Crystal, Space group, Case, Method, Remark, Result
Hg1 Mg1 P4 Sn2, "I-4, No. 82", -, hybrid DFT (HSE06), -, theoretical band gap 1.32 eV
Ba1 O6 Ru1 V1, "P312, No. 149", -, DFT (r2SCAN), -, net moment 0.00 μB per atom
C6H12Li2O12S2, "P-1, No. 2", -, r2SCAN+rVV10, -, isochoric specific heat at 298 K 1.17 J/(g K)
C16H17AlBrNS, "P-1, No. 2", -, r2SCAN+rVV10, -, "electrons per atom (filled shells, C 2p) 3.0; band centre from the valence band top (filled shells, C 2p) -4.28 eV; electrons per atom (filled shells, S 3p) 3.7; band centre from the valence band top (filled shells, S 3p) -3.80 eV; electrons per atom (filled shells, Br 4p) 5.0; band centre from the valence band top (filled shells, Br 4p) -2.41 eV"
Cu3 Na1 Te2, "R-3m, No. 166", hole transport, HSE06 with spin–orbit coupling, -, Seebeck coefficient at 600 K (doping 1e+18 per cm³) 504 μV/K; Seebeck coefficient at 600 K (doping 1e+19 per cm³) 309 μV/K; Seebeck coefficient at 600 K (doping 1e+20 per cm³) 140 μV/K; Seebeck coefficient at 600 K (doping 1e+21 per cm³) 82 μV/K
NaLiGeTeO6, R3, +1% biaxial strain in the (0001) plane, G0W0+BSE, -, binding energy of the lowest direct exciton 1.197 eV; energy of the lowest bright exciton 5.490 eV; refractive index at 589 nm with excitons 1.808
CuRuO4, P21/c, -, hybrid DFT (HSE06), -, theoretical band gap 0.65 eV
"melt-quenched amorphous germanium-antimony-selenium-sulfur (12 at.% Ge, 22 at.% Sb, 13 at.% Se and 53 at.% S)", -, -, r2SCAN+rVV10, a learned potential made the glass, harmonic heat capacity (500 K) 0.384 J/(g K); harmonic heat capacity (600 K) 0.388 J/(g K)
CrB-type ZrAl, Cmcm, "neutral Al vacancy, Al-rich", DFT (r2SCAN), -, defect formation energy 2.90 eV
Cr2 Zr1, "Cmcm, No. 63", -, DFT (r2SCAN), -, vibrational free energy (50 K) 32 meV/atom; vibrational free energy (100 K) 29 meV/atom; vibrational free energy (200 K) 12 meV/atom; vibrational free energy (298 K) -16 meV/atom; vibrational free energy (600 K) -144 meV/atom; vibrational free energy (1000 K) -374 meV/atom
Sc2Hf3Co2, C2/m, -, DFT (r2SCAN), -, "electrons per atom (filled shells, Sc 3d) 1.8; band centre from the Fermi level (filled shells, Sc 3d) -1.44 eV; electrons per atom (filled shells, Hf 5d) 3.1; band centre from the Fermi level (filled shells, Hf 5d) -1.96 eV; electrons per atom (filled shells, Co 3d) 7.8; band centre from the Fermi level (filled shells, Co 3d) -2.26 eV"
O2 Se1 U2, "P-3m1, No. 164", -, DFT (r2SCAN), -, energy of formation -2.89 eV per atom